We ran MACE-MPA-0 (machine-learned potential) on Na6B2AsP3 (R3) and found that its softest optical mode frequency at q = 0 (negative if unstable) is 73.53 1/cm.

When LiCa2Al (Fm-3m) is calculated with DFT-r2SCAN, the unscreened plasma frequency is 2.78 eV, the root mean square (RMS) electron velocity on the Fermi surface is 3.38 ×10⁵ m/s and the ρλ is 24.3 ×10⁻¹⁶ Ω m².

We ran r2SCAN+rVV10 with HSE06 band edges on the Si_Al defect in YMgAlSe4 (Imma) (in the growth environment that most promotes this defect) and found that its defect formation energy ΔHD,q (q = +1, EF = EV) is -0.39 eV, its defect formation energy ΔHD,q (q = 0, EF = EV) is 0.99 eV and its defect formation energy ΔHD,q (q = -1, EF = EV) is 2.69 eV.

When BaGe(AsO4)2 (C2/m) (600 K) is calculated with DFT-r2SCAN, the grain-interior phonon thermal conductivity parallel to a at 100 nm grain size is 1.2 W m-1 K-1, the intragrain lattice thermal conductivity along b for a grain size of 100 nm is 1.9 W m-1 K-1 and the lattice contribution to the thermal conductivity along c within one grain of size 100 nm is 0.99 W m-1 K-1.

We ran r2SCAN + SOC on MnRhPdCu (Pma2) and found that its MAE per unit volume is 0.93 MJ/m³ and its magnetic anisotropy energy (MAE) is 0.32 meV per magnetic atom.

When LiVMoF6 (P-31c) is calculated with r2SCAN + SOC, the m_orb(V) for M ∥ c is -0.025 μ_B, the m_orb(Mo) for M ∥ c is -0.071 μ_B, the orbital magnetic moment of vanadium with spins along [1 −1 0] is -0.024 μ_B and the orbital magnetic moment of molybdenum with spins along [1 −1 0] is -0.070 μ_B.

We ran r2SCAN+rVV10 on IrSF (P3m1) and found that its modulus of rigidity (G) is 39.5 GPa, its Young's modulus is 98.4 GPa, its Poisson's ratio is 0.25, its ρ_calc is 8.85 g/cc, its B is 43.4 GPa and its universal elastic anisotropy (AU) is 4.6.

We ran DFT-r2SCAN on Dy2InGe2 (P4/mbm) and found that its E_form is -0.81 eV/atom.

When CuBC4N4 (P-43m) is calculated with DFT-r2SCAN (remark: signs depend on the cell's orientation), the ionic contribution to the electro-optic coefficient r41 is 0.31 pm/V.

When Y6P5Br (C2/m) is calculated with DFT-r2SCAN, the unscreened plasma frequency is 3.85 eV, the root mean square (RMS) electron velocity on the Fermi surface is 6.96 ×10⁵ m/s, the ρλ is 23.8 ×10⁻¹⁶ Ω m², the minimum plasma frequency is 3.64 eV, the ħω_p (max) is 4.03 eV and the ρ0λ along the best axis is 21.5 ×10⁻¹⁶ Ω m².

We ran strained cells' stresses (r2SCAN+rVV10) on chalcopyrite copper gallium ditelluride and found that its input longitudinal modulus for the AMSET calculation is 96 GPa.

We ran r2SCAN+rVV10 and r2SCAN on Mg3TeSe2 (Cc) (remark: signs depend on the cell's orientation) and found that its piezoelectric charge constant (d11) is 3.7 pC/N, its piezoelectric charge constant (d12) is -3.7 pC/N, its piezoelectric charge constant (d13) is -0.1 pC/N, its piezoelectric charge constant (d15) is 5.2 pC/N, its piezoelectric charge constant (d24) is 5.5 pC/N and its piezoelectric charge constant (d26) is -7.5 pC/N.

We ran MACE-MPA-0 (machine-learned potential) on Rh3NiGa2 (P-3m1) and found that its Hill-averaged shear modulus GH is 57.22 GPa, its polycrystalline Young's modulus (Hill) is 156.7 GPa, its elastic stiffness constant C11 is 303.9 GPa, its elastic stiffness constant C12 is 167.9 GPa, its elastic stiffness constant C13 is 129.9 GPa and its elastic stiffness constant C33 is 327.6 GPa.

We ran r2SCAN+SOC on Ag9Pt (Pmmm) and found that its calculated band gap is 0.00 eV.

When titanium monosulphide (I41md) is calculated with DFT-r2SCAN, the unscreened plasma frequency is 0.78 eV, the root mean square (RMS) electron velocity on the Fermi surface is 2.88 ×10⁵ m/s, the ρλ is 255 ×10⁻¹⁶ Ω m², the minimum plasma frequency is 0.44 eV, the ħω_p (max) is 0.90 eV and the ρ0λ along the best axis is 196 ×10⁻¹⁶ Ω m².

When C14H22CuN4 (P-1) (at p = 0.5 GPa) is calculated with M06-SX, the maximum spin magnetic moment on a single atom is 0.688 μ_B.

When ScCoGa2 (Pnma) is calculated with DFT-r2SCAN, the interband imaginary permittivity ε″ at 3 eV is 12 and the interband imaginary permittivity ε″ at 5 eV is 11.

We ran DFT-r2SCAN on BaPtCuGa (R3m) and found that its average Ba Bader charge is 1.26 e, its average Pt Bader charge is -1.32 e, its average Cu Bader charge is -0.19 e and its average Ga Bader charge is 0.25 e.

When Y2FeAu (P4/mmm) is calculated with DFT-HSE06, the calculated band gap is 0.00 eV.

We ran DFT-r2SCAN on Li4PdSn (P3m1) and found that its volume is 16.5 Å3/atom.

When VIr3 deposited on 4H-SiC(000-1) is calculated with r2SCAN with HSE06 band edges (remark: this method failed its lab check), the ΦBn is 2.52 eV and the ΦBp is 0.61 eV.

We ran DFT-r2SCAN on CdSbS2Br (C2/m) and found that its softest optical mode frequency at q = 0 (negative if unstable) is 29.30 1/cm, its ⟨ε∞⟩ is 7.241 and its long-wavelength index of refraction (isotropic average) is 2.691.

When the (Cl_O + Y_Al) complex in alpha-aluminum(III) oxide is calculated with DFT-r2SCAN, the binding energy Eb ((Cl_O–Y_Al)^•• from Cl_O^• + Y_Al^•, energy released on pairing) is 0.26 eV and the binding energy Eb ((Cl_O–Y_Al)^• from Cl_O^• + Y_Al^×, energy released on pairing) is 0.50 eV.

We ran r2SCAN+D3(BJ)-ATM on a (11-20)-oriented ordered ZnS0.75Te0.25 surface (R3m) (d_slab = 3.9 Å) and found that its surface electron affinity (EA) is 2.87 eV.